1. thorium oxide telluride [P4/nmm]: r2SCAN energy above the ground-state hull 0.0 meV per atom, cohesive energy (E_coh) 6.58 eV atom⁻¹, theoretical density 8.52 g/cc, spin-orbit-corrected formation energy per atom -2.896 eV atom⁻¹; vs measured: density = 9.72 g/cm³ (PbFCl type, X-ray density, X-ray diffraction)
2. Mg2VSb3 (magnesium vanadium antimonide) [Cmcm]: SevenNet-l3i5 (machine-learned potential) (remark: without LO-TO splitting) top zone-centre optical mode 284 1/cm
3. MgPdTeO6 [P-31c], p-type transport: r2SCAN + spin-orbit coupling max. power factor/τ (T = 300 K) 30 ×10¹⁰ W/(m K² s), max. power factor/τ (T = 600 K) 39 ×10¹⁰ W/(m K² s), max. power factor/τ (T = 900 K) 39 ×10¹⁰ W/(m K² s)
4. rhombohedral barium metatitanate [R3m], migration of the oxygen vacancy, ion charge: -2, path: the easiest: HSE06 on a learned potential's paths migration barrier 0.47 eV
5. KY3F10 (potassium yttrium fluoride) [Fm-3m], point defect O(F), site 32f at 0.39 0.39 0.39: r2SCAN with HSE06 band edges number of unpaired electrons (q = +3) 0.00, number of unpaired electrons (q = +2) 1, number of unpaired electrons (q = 0) 1, number of unpaired electrons (q = -1) 0.00
6. scandium oxysulphide [P63/mmc], point defect O(S), in the growth that favours it most: r2SCAN with HSE06 band edges formation energy at the VBM for charge state 0 1.39 eV
7. Mn3Fe5 [Cmmm]: r2SCAN d ln M/d ln V 0.88, bulk modulus (K) 117 GPa
8. CdZn4Se4S [Imm2], point defect Vac(S): r2SCAN with HSE06 band edges (remark: further charges may be stable) zero-phonon energy for hole capture at a centre of charge +1 1.24 eV, reorganization energy for hole capture by the q = +1 defect 1.23 eV, average phonon energy for hole capture in charge state +1 9 meV, lower-bound estimate of the Huang–Rhys parameter S for hole trapping in charge state +1 139.7, classical activation energy for non-radiative capture of a hole by the defect with charge +1 0.00 eV
9. RbNaGa2Cl8 [R-3]: r2SCAN + spin-orbit coupling valence-band spin splitting Δv 0.00 meV, valence-band spin-splitting constant 0.00 eV Å, magnitude of the conduction-band spin splitting 0.00 meV, conduction-band spin-splitting constant α 0.00 eV Å
10. Ti3GeC2 [P63/mmc]: HSE06 atomic volume 12.1 Å3/atom
11. KH3Se2O6 [Pbcn]: r2SCAN formation energy per atom -1.09 eV atom⁻¹; vs measured: formation enthalpy = -1329.1 kJ/mol (polycrystal, 298.15 K, solution calorimetry)
12. Rb5Te3 (rubidium telluride) [I4/m]: r2SCAN+rVV10 elastic modulus c11 29.7 GPa, elastic modulus c12 11.3 GPa, elastic modulus c13 9.1 GPa, elastic modulus c33 28.0 GPa, elastic modulus c44 8.1 GPa, elastic modulus c66 12.4 GPa
13. Ti0.61Bi0.39O1.805 glass: r2SCAN+rVV10 (remark: a learned potential made the glass) site-averaged Bi Born charge 4.54 e, site-averaged O Born charge -2.71 e, site-averaged Ti Born charge 5.12 e
14. CoSnNbO6 (cobalt tin niobium oxide) [P-31m]: r2SCAN+U+rVV10 total magnetic moment per atom 0.00 μ_B/atom
15. B2AsP [P-4m2], point defect O(P): r2SCAN with HSE06 band edges zero-phonon line for electron capture in charge state +1 1.28 eV, lattice relaxation energy for electron capture by the +1 charge state 0.15 eV, average phonon energy ⟨ħω⟩ for electron trapping at a defect of charge +1 58 meV, lower bound to the Huang-Rhys S factor for electron capture at a centre in charge state +1 2.7, classical barrier for nonradiative electron capture in the +1 charge state 2.07 eV, emission peak energy for radiative electron capture in charge state +1 1.12 eV
16. N15Ni85 glass: r2SCAN (remark: a learned potential made the glass; some cells are partly ordered) harmonic cV at 100 K 0.242 J/g·K, harmonic cV at 150 K 0.324 J/g·K, harmonic cV at 200 K 0.371 J/g·K, harmonic cV at 250 K 0.401 J/g·K, harmonic cV at 300 K 0.421 J/g·K, harmonic cV at 400 K 0.444 J/g·K